First-principles data

r2SCAN gives Ca1 Ga3 Mn1 in I4̄m2 a cell volume per atom of 19.3 Å^3/atom.

r²SCAN+rVV10 predicts that Ga1 In1 Se4 Zn1 in I4̄ (at 300 K) has a phonon frequency below which 50% of the heat is carried for a grain size of 100 nm of 46 cm-1 and a phonon frequency below which 90% of the heat is carried for a grain size of 100 nm of 86 cm-1.